Within r2SCAN+SOC, the neutral point defect Pd<sub>Ga</sub> (4-fold site) in tetragonal Sr<sub>2</sub>Pd<sub>4</sub>Ga<sub>3</sub>Al (P-4m2) (40-site supercell) is found to have a density of states within about 0.4 eV of the Fermi energy of 0.483 states/eV per atom.
The (110) surface of half-Heusler TiPtGe (TiPtGe termination above TiPtGe) was studied in DFT (r2SCAN), where its Ti surface-atom displacement along the outward normal, referenced to the slab center equals -0.04 Å, its Pt surface-atom displacement along the outward normal, referenced to the slab center equals -0.13 Å and its Ge surface-atom displacement along the outward normal, referenced to the slab center equals 0.04 Å.
Within DFT (r2SCAN), Bi in dilute solid solution in epsilon-Cu<sub>3</sub>Sn (Pmmn) (remark: it replaces Sn) is found to have a solution energy E<sub>sol</sub> at solute saturation of 0.89 eV and a misfit volume ΔV of 6.7 Å³ per solute atom.
monoclinic Ca<sub>2</sub>YAgSe<sub>4</sub> (P2/m) was studied in r2SCAN+rVV10, where its calculated E<sub>g</sub> equals 1.05 eV.